Compound	Symmetry	Theory	ΔE_hull [meV atom⁻¹]	Atomization energy per atom [eV atom⁻¹]	N(E_F) [per eV per atom]	Unenhanced Sommerfeld coefficient γ [mJ/(mol K²)]	Density [g/cm³]
NbNi₁₂Ga₃	P4/mmm	r2SCAN	0.0	4.72	0.49	18.7	9.24